First-principles data

Formula  Theory  Remark  Computed gap including band-tail states [eV]
a-O₆₆.₆₇Si₃₃.₃₃  HSE06  a learned potential made the glass  7.49